DFT results

Task: estimate the r2SCAN result for Cs2HfO3 (space group Cmcm).
Answer: me*[100] 0.62 m_0, electron mass parallel to the c-axis 0.63 m_0 and conduction-band effective mass along b 3.7 m_0

Task: estimate the r2SCAN+rVV10 result for C11H8CdClN3S (space group P-1).
Answer: average volume of cadmium atoms by Bader partitioning 15.9 Å^3, average volume of carbon atoms by Bader partitioning 10.3 Å^3, average volume of nitrogen atoms by Bader partitioning 16.1 Å^3, average volume of hydrogen atoms by Bader partitioning 6.2 Å^3, average volume of sulfur atoms by Bader partitioning 28.8 Å^3 and average volume of chlorine atoms by Bader partitioning 31.3 Å^3

Task: estimate the r2SCAN result for CsNdP4O12 (space group P21).
Answer: largest electro-optic tensor element rij 1.36 pm/V, max. electro-optic FOM (n³r) 5.17 pm/V and maximum electro-optic figure of merit n³r/ε (ε along the field) 0.77 pm/V

Task: estimate the HSE06 result for CuSnAs (space group P63mc).
Answer: bulk modulus B0 55 GPa

Q: What does r2SCAN give for PrRh6Ge4 (space group P-6m2)?
A: The ωp is 3.14 eV, the vF,rms is 4.11 ×10⁵ m/s, the resistivity–mean free path product (ρλ) is 22.6 ×10⁻¹⁶ Ω m², the lowest Drude plasma frequency is 2.89 eV, the largest principal plasma frequency is 3.59 eV and the ρ0λ along the best axis is 18.2 ×10⁻¹⁶ Ω m².

Task: estimate the r2SCAN+rVV10 result for CsLiPbBr4 (space group P21/m).
Answer: electron DOS mass mde 6.0 m_0, Nc at 300 K 3.7e+20 cm⁻³, energy separation to the next conduction band 0.00 eV, effective mass of a hole (m*h) 2.3 m_0, hole DOS effective mass 4.1 m_0 and effective density of states in the valence band at 300 K 2.1e+20 cm⁻³

Task: estimate the r2SCAN result for Ti4Cr4C3N (space group I4mm).
Answer: average volume per atom 10.7 A^3/atom

Task: estimate the r2SCAN shifted to the HSE06 gap result for MgZnO2 (space group P3m1).
Answer: direct optical absorption onset E_onset at 1 μm⁻¹ 3.61 eV, calculated onset–gap separation (E_onset − E_gap) 0.02 eV, direct optical absorption onset E_onset at 10 μm⁻¹ 4.32 eV, α_direct at λ = 589 nm 0.00 per μm and η_max of an ideal 0.5 μm thick solar cell (direct transitions only) 0.8 %